We ran r²SCAN+rVV10 on P6/mmm TaB2(10-11) on P63/mmc Al5C3N(0001) and found that its minimum interfacial distance is 1.77 Å and its interface dipole potential step ΔV is 1.37 eV.
When a F–F defect pair (F_O–F_O) in wurtzite beryllium monoxide is calculated with r2SCAN (remark: F_O–F_O(-3) may not be converged), the complex binding energy (F_O²⁻ + F_O¹⁻ ⇌ (F_O-F_O)³⁻, > 0 is attractive) is 1.57 eV.
When O-site I (I_O) in amorphous Al₂HfO₅ (site average) is calculated with HSE06 (remark: this method failed its lab check; a learned potential made the glass; only 3 of 6 sites gave a value), the effective electron–electron correlation energy U (charge state 0) is -0.02 eV.
When a B self-interstitial (Bᵢ) in platinum monoboride (PtB) in R3̄m is calculated with r2SCAN, the interstitial boron binding energy is -0.14 eV, the ΔV_rel(B_i) is 10.0 Å^3 and the net cell magnetic moment change ΔM for one added B atom is 0.00 Bohr magnetons.
When chalcopyrite copper aluminium disulphide in I4̄2d (structure relaxed at the r²SCAN level) is calculated with PBEsol-1/2, the calculated bandgap is 3.2 eV. In the lab, it shows a band gap of 3.5 eV (chalcopyrite, direct).
We ran MACE-MPA-0 (machine-learned potential) on Cd₆Te₅Se in Cm (ε_biax = +1.5% in the (010) plane) and found that its min. optical phonon freq. at Γ (imag. as negative) is 26.37 cm-1.
We ran r2SCAN on MoV₅Sr₆O₁₈ in P3̄m1 (remark: the magnetic order is undecided) and found that its largest atomic magnetic moment is 1.05 Bohr magnetons, its saturation magnetic polarisation Js is 0.02 T and its abs((N_↑ − N_↓)/(N_↑ + N_↓)) at EF is 12 %.
When Nb-site W (W_Nb) in diniobium pentoxide (Nb₂O₅) in P1 (1a position with (x, y, z) = (0.71, 0.47, 0.0)) is calculated with HSE06, the (1+/0) CTL above the VBM is 3.04 eV and the (1+/0) CTL below the CBM is 0.01 eV.
We ran r²SCAN+rVV10 on CrMnS₄ in P2/m and found that its Cr quadrupolar coupling constant CQ (absolute value) is 1.25 MHz and its highest-frequency Cr NQR line is 0.658 MHz.
When C₁₀H₁₁N₃O₅ in P1̄ is calculated with r²SCAN+rVV10, the m*_DOS (electrons) is 15 m_0, the conduction band effective density of states Nc at 300 K is 1.5e+21 cm⁻³, the CB1–CB2 separation is 0.04 eV, the hole effective mass is 5.1 m_0, the valence-band density-of-states effective mass is 6.9 m_0 and the effective DOS Nv (T = 300 K) is 4.5e+20 cm⁻³.
We ran HSE06 on MnY₂S₄ in Fd3̄m (under uniaxial strain of +1% in the [001] direction) and found that its calculated bandgap is 1.9 eV.
When GaCo₃ in P6₃/mmc is calculated with r2SCAN, the saturation magnetic polarisation Js is 1.27 T and the spin polarization of the density of states at the Fermi level is -73 %.
We ran r2SCAN on MgZnS2 in I-42d and found that its m*_DOS (electrons) is 0.25 m_0, its conduction band effective density of states Nc at 300 K is 3.1e+18 cm⁻³, its CB1–CB2 separation is 0.51 eV, its hole effective mass is 1.1 m_0, its valence-band density-of-states effective mass is 3.0 m_0 and its effective DOS Nv (T = 300 K) is 1.3e+20 cm⁻³.
We ran r²SCAN+U shifted to the HSE06 gap on V₅Li₄O₁₀ in P1 and found that its zero-frequency electronic refractive index is 2.21, its optical dielectric constant is 4.86, its 589 nm refractive index is 2.53, its optical birefringence (λ → ∞) is 0.317, its birefringence at a wavelength of 589 nm is 0.799 and its direct absorption onset at α = 1 μm⁻¹ is 2.23 eV.
We ran r2SCAN on barium pyroselenite (BaSe₂O₅) in P2₁/c and found that its Ba 5p orbital occupancy per atom is 6.0, its centroid of the occupied Ba 5p PDOS (E_VBM = 0) is -10.39 eV, its Se 4p orbital occupancy per atom is 2.1, its centroid of the occupied Se 4p PDOS (E_VBM = 0) is -4.68 eV, its O 2p orbital occupancy per atom is 4.9 and its centroid of the occupied O 2p PDOS (E_VBM = 0) is -2.49 eV.
When Ta₄BTe₄ in Pbam is calculated with r²SCAN+rVV10, the mean atoms-in-molecules (AIM) charge on Ta is 1.01 e, the mean atoms-in-molecules (AIM) charge on B is -1.32 e and the mean atoms-in-molecules (AIM) charge on Te is -0.68 e.